DFT results

Compound	Symmetry	Functional	Formation energy [eV/atom]
ScCr2	P63/mmc	PET-OMat-S (machine-learned potential)	0.14